First-principles data

- B1 N5 Si3 (P3̄): r²SCAN unit cell volume 549.7 Å³, number of atoms in the cell 54
- Hg2 O1 S1 (I4̄2d): MACE-MPA-0+D3(BJ) (machine-learned potential) cell volume V 344.5 Å³, number of formula units Z 4
- La4O (Pm-3m): r²SCAN volume of the unit cell 140.5 Å³, number of formula units Z 1
- Br5 Cu1 Tl1 (C2/c): r2SCAN+U+rVV10 unit cell volume 898.2 Å³, number of formula units Z 4, volume per atom 32.08 Å³
- Hf1 O4 Pt1 (Cmmm): GGA-PBEsol cell volume V 139.3 Å³, number of atoms in the cell 12, volume per atom 11.61 Å³
- Al1 Br1 O3 Sr2 (P4/nmm): r²SCAN volume of the unit cell 231.0 Å³, number of formula units Z 2
- Bi2 K1 Te4 (R3̄m): r²SCAN conventional cell volume (hexagonal axes) 761.9 Å³, number of atoms in the cell 21
- AuCu (I41/amd): MS0 unit cell volume (Z = 4) 112.9 Å³
- Br1 Cl3 Mg2 (P6̄m2): PET-OMAD-S+D3(BJ) (machine-learned potential) volume of the unit cell 153.6 Å³, number of formula units Z 1, volume per atom 25.60 Å³
- Eu1 Fe2 Si2 (I4/mmm): GGA-PBEsol (remark: doubtful) unit cell volume (Z = 2) 150.5 Å³, volume per atom 15.05 Å³
- LaPd3O4 (Pm-3n): r²SCAN cell volume (16 atoms) 206.9 Å³, volume per atom 12.93 Å³
- Hf1 S6 Sn2 (C2/m): rev-vdW-DF2 conventional cell volume (18 atoms) 412.0 Å³